Q: What does r²SCAN give for the 193Ir Mössbauer resonance in Au₂IrY₈ (C2/m)?
A: The Ir IS vs. Ir metal is 2.17 mm/s.